Formula; Symmetry; Functional; Result
KGeNO; Pca21; HSE06 hybrid DFT; "unit cell volume 243.7 Å³; number of formula units Z 4"
Mo4Cu3O12; Im-3; r2SCAN meta-GGA; unit cell volume (38 atoms) 412.0 Å³
β-potassium silanide; Pnma; r2SCAN meta-GGA; unit cell volume (20 atoms) 316.4 Å³
EuIn2Si2; P4mm; PET-OMat-S (machine-learned potential); "unit cell volume 146.1 Å³; number of atoms in the cell 5"